{"formula": "CsKBa₂F₆", "sg": "P2₁/m, No. 11", "xc": "r2SCAN", "unit-cell volume [Å³]": 404.0, "number of atoms in the cell": 20}